DFT results

| Formula | Symmetry | Theory | Result |
|---|---|---|---|
| CrP2RbS5Se2 | C2 | r2SCAN+rVV10 | EFG tensor eigenvalue Vzz for Rb 2.89 ×10²¹ V/m²; EFG asymmetry parameter η at the Rb site 0.49; absolute value of eQV_zz/h at the rubidium nucleus 9.32 MHz; highest NQR transition frequency for Rb 4.84 MHz; EFG tensor eigenvalue Vzz for Cr -0.165 ×10²¹ V/m²; EFG asymmetry parameter η at the Cr site 0.03 |
| Ni2Cu2Zn3 | Cmmm | r2SCAN | g(EF) 0.33 per eV per atom |
| body-centered cubic Na(110)/cubic FeRh(110) | - | r2SCAN+rVV10 | work of separation (WoS) 1.47 J m-2; smallest cross-interface atomic separation 2.88 Å; contact potential difference V_CPD -1.94 eV |
| YRu2Sb2 | I4/mmm | r2SCAN | imaginary dielectric function ε2 (interband only) at 0.5 eV 29; imaginary dielectric function ε2 (interband only) at 0.75 eV 27; imaginary dielectric function ε2 (interband only) at 1 eV 20; imaginary dielectric function ε2 (interband only) at 1.25 eV 14; imaginary dielectric function ε2 (interband only) at 1.5 eV 16; imaginary dielectric function ε2 (interband only) at 2 eV 17 |